Compound	Symmetry	Theory	Remark	Result
Ti4Fe3Ir	P4/mmm	r2SCAN	-	cell volume V 109.2 Å³; number of atoms in the cell 8
Cd3Sn3SSe5	P3m1	PBE+D3	-	cell volume V (12 atoms) 383.1 Å³
cubic Cu$_{3}$Ni$_{4}$ScO$_{12}$	No. 204	r2SCAN	-	cell volume V (40 atoms) 358.4 Å³; volume per atom 8.960 Å³
trigonal Hg$_{4}$Se$_{3}$Te	No. 156	LDA	-	cell volume V 236.5 Å³; number of atoms in the cell 8
cubic YCu$_{4}$Ag	No. 216	WC	-	cell volume V (24 atoms) 348.6 Å³
Tl2Cu2SnS4	C222	HSEsol	-	cell volume V 409.3 Å³; number of formula units Z 2; volume per atom 22.74 Å³
cubic Ta$_{6}$AgAu	No. 200	r2SCAN	-	cell volume V (8 atoms) 141.6 Å³
tetragonal ScTaAg$_{8}$	No. 83	HSE06	-	cell volume V (10 atoms) 176.1 Å³
monoclinic LaGaSe$_{2}$	No. 4	PBE0	-	cell volume V (Z = 2) 200.6 Å³
L12 TiPt$_{3}$	-	EAM (force field)	-	cell volume V 61.96 Å³; number of formula units Z 1
orthorhombic KTlY$_{2}$Hg$_{2}$Te$_{6}$	No. 59	r2SCAN	-	cell volume V (24 atoms) 819.8 Å³
rhombohedral ScFeCr$_{2}$O$_{6}$	No. 146	r2SCAN	not the ground state	cell volume V (hexagonal axes, 30 atoms) 309.7 Å³
rhombohedral HfTiNbSe$_{6}$	No. 146	r2SCAN+D3(BJ)	-	cell volume V (hexagonal axes) 618.0 Å³; number of atoms in the cell 27
monoclinic Sr$_{2}$NiAuAl$_{4}$	No. 6	MACE-MPA-0 (machine-learned potential)	-	cell volume V (Z = 1) 176.1 Å³
tetragonal Sc$_{2}$CuSi$_{2}$	No. 127	HSE06	-	cell volume V (10 atoms) 166.8 Å³
Ba2Y2AgAuTe6	Amm2	rMS-RPBEl	-	cell volume V (24 atoms) 791.8 Å³